Simulation summary

Task: estimate the r2SCAN result for the 121Sb Mössbauer effect in Sc10C3Sb4 (space group #139).
Answer: mean isomer shift against InSb 2.00 mm/s

Q: What does HSE06 give for NaCd2Zn2As3 (space group #166)?
A: The computed band gap is 0.4 eV.

Q: What does r2SCAN give for YMg9Au3 (space group C2/m)?
A: The nearest neighbours (Mg–Au) is 2.79 Å and the nearest neighbours (Y–Mg) is 3.36 Å.

Q: What does r2SCAN with HSE06 band edges give for an As dopant on an O site in ferroelectric orthorhombic zirconium(IV) oxide (Wyckoff position 4a (0.13, 0.43, 0.36)) (remark: further charges may be stable)?
A: The unpaired electrons (charge +3) is 0.00, the unpaired electrons (charge +1) is 0.00, the unpaired electrons (charge 0) is 1 and the unpaired electrons (charge -1) is 0.00.